compound & space group & system & functional & magnetic moment [μB per atom] \\
\hline
Ba₄NiAgO₈ & Cmmm, No. 65 & +2% uniaxial strain along [100] & r2SCAN & 0.05 \\